1. GaAl4P5 (space group Imm2): N12 computed Eg 1.75 eV